[r2SCAN meta-GGA] chalcopyrite InGaP2 in I-42d: band edge's slope at 300 K (conduction edge at a fixed lattice) = -0.17 meV/K, band edge's zero point shift (conduction edge at a fixed lattice) = -26 meV, band edge's shift at 300 K (conduction edge at a fixed lattice) = -64 meV
[r2SCAN meta-GGA] rock-salt calcium sulfide in Fm-3m: band edge's slope at 300 K (valence edge at a fixed lattice) = 0.21 meV/K, band edge's zero point shift (valence edge at a fixed lattice) = 87 meV, band edge's shift at 300 K (valence edge at a fixed lattice) = 121 meV
[r2SCAN meta-GGA] monoclinic Cu2CdSiTeS3 in Cm: band edge's slope at 300 K (valence edge at a fixed lattice) = 0.12 meV/K, band edge's zero point shift (valence edge at a fixed lattice) = 31 meV, band edge's shift at 300 K (valence edge at a fixed lattice) = 57 meV
[r2SCAN meta-GGA] monoclinic Ba2MgB2S6 in C2/m: band edge's slope at 300 K (valence edge at a fixed lattice) = 0.28 meV/K, band edge's zero point shift (valence edge at a fixed lattice) = 111 meV, band edge's shift at 300 K (valence edge at a fixed lattice) = 164 meV
[r2SCAN meta-GGA] orthorhombic Mg2PN3 in Cmc2_1: band edge's slope at 300 K (conduction edge at a fixed lattice) = -0.33 meV/K, band edge's zero point shift (conduction edge at a fixed lattice) = -201 meV, band edge's shift at 300 K (conduction edge at a fixed lattice) = -252 meV
[r2SCAN meta-GGA] hexagonal RbNbTe2 in P-6m2: band edge's slope at 300 K (valence edge at a fixed lattice) = -0.01 meV/K, band edge's zero point shift (valence edge at a fixed lattice) = 4 meV, band edge's shift at 300 K (valence edge at a fixed lattice) = 0.00 meV